Calculated properties

r²SCAN+D3(BJ) predicts that GeO₂ in Fm-3m (remark: doubtful: it includes the strain energy of another functional's geometry) has an energy relative to the Fd-3m structure of 454.6 meV/atom.